DFT results

Y3Mg2Pd4 [C2/m] | DFT (r2SCAN) | heat of formation: -0.75 eV/atom
ZrIrGa [P-62m, No. 189] | DFT (r2SCAN) | heat of formation: -0.93 eV/atom
Ca4NiO6 [R-3c, No. 167] | DFT (r2SCAN) | heat of formation: -2.64 eV/atom
Y4PdS2 [Cmcm, No. 63] | DFT (r2SCAN) | heat of formation: -1.57 eV/atom
In2MnMgF6 [Fm-3m] | rev-vdW-DF2 (remark: doubtful: it includes the strain energy of another functional's geometry) | heat of formation: -2.52 eV/atom
Y2AlSi [P21/m, No. 11] | DFT (r2SCAN) | heat of formation: -0.73 eV/atom
Cu3Au13 [Amm2, No. 38] | DFT (r2SCAN) | heat of formation: -0.01 eV/atom
Ti2CrB2 [P4/mbm] | DFT (PBEsol) | heat of formation: -0.70 eV/atom